Calculated properties

According to rev-vdW-DF2, PdSi in No. 221 has a unit cell volume (2 atoms) of 28.83 Å³ and a volume per atom of 14.41 Å³.
At the r2SCAN level, PdF2 in Pa-3 shows a unit cell volume (12 atoms) of 151.4 Å³.